PET-OMAD-S (machine-learned potential) run on Ba₄SeSTe₂ (Pmm2) finished: cell volume (8 atoms) = 301.3 Å³
r2SCAN run on rock-salt GeTe finished: cell volume (Z = 4) = 213.3 Å³
PBEsol+D3(BJ) run on In3NAs2 (P3m1) finished: cell volume = 273.4 Å³, number of atoms in the cell = 12, volume per atom = 22.79 Å³
PET-OMAD-S (machine-learned potential) run on Y₆ScGaN₈ (R3̄m) finished: cell volume (hexagonal axes) = 636.4 Å³, number of formula units Z = 3
r²SCAN+rVV10 run on BaUO4 (P-1) finished: cell volume = 222.8 Å³, number of atoms in the cell = 12
HSE06 run on Sb2O5 (P21) finished: cell volume = 525.8 Å³, number of formula units Z = 6
PBE run on NiSnNb₂O₈ (C2/m) finished: cell volume = 336.9 Å³, number of formula units Z = 2, volume per atom = 14.04 Å³
LDA run on NiPt₃Te₄ (Fmmm) finished: cell volume = 795.3 Å³, number of atoms in the cell = 32, volume per atom = 24.85 Å³
r2SCAN run on ThPtGe (Amm2) finished: cell volume = 397.4 Å³, number of formula units Z = 6
PET-OMat-S (machine-learned potential) run on TiCuNiAl (P4mm) finished: cell volume (Z = 1) = 53.16 Å³
r2SCAN run on NbTcAl (Amm2) finished: cell volume = 378.0 Å³, number of atoms in the cell = 24
r2SCAN run on hcp Fe (P6₃/mmc) finished: cell volume = 19.74 Å³, number of atoms in the cell = 2
r²SCAN+rVV10 run on Hg₂SICl (C2/m) finished: cell volume = 596.0 Å³, number of formula units Z = 4
r2SCAN run on AgCuMgGeTe₄ (I4̄) finished: cell volume = 482.2 Å³, number of atoms in the cell = 16
r2SCAN run on Ca₄Mg₃Cu (P4/mmm) finished: cell volume = 230.6 Å³, number of atoms in the cell = 8
r2SCAN run on LaY₂Ni₉ (R3̄m) finished: cell volume (hexagonal axes, Z = 3) = 520.6 Å³